Computed values

r2SCAN gives defect chalcopyrite MgGa<sub>2</sub>Se<sub>4</sub> a unit cell volume (14 atoms) of 358.0 Å³.
r2SCAN gives CaEu2(BO3)2 (space group C2/m) a unit cell volume (22 atoms) of 273.5 Å³.
PBEsol gives AlSc6InN8 (space group C2/m) a unit cell volume of 353.9 Å³ and a number of atoms in the cell of 32.
MACE-MPA-0 (machine-learned potential) gives the molybdenum boride Mo<sub>3</sub>B<sub>2</sub> (space group P4/mbm, tetragonal) a unit cell volume (Z = 2) of 114.4 Å³.